{"compound": "Cu14Sc14O37 (copper scandium oxide)", "space_group": "P1, triclinic", "method": "r²SCAN", "energy above hull [meV/atom]": 79, "cohesive energy [eV/atom]": 5.65, "states at Fermi level [per eV per atom]": 0.10, "unenhanced Sommerfeld coefficient [mJ/(mol K²)]": 15.0, "density [g/cm³]": 4.69}
{"compound": "Co3Ni2Pd", "space_group": "C2/m", "method": "r²SCAN", "energy above hull [meV/atom]": 63, "cohesive energy [eV/atom]": 4.56, "states at Fermi level [per eV per atom]": 0.84, "unenhanced Sommerfeld coefficient [mJ/(mol K²)]": 11.82, "density [g/cm³]": 9.67}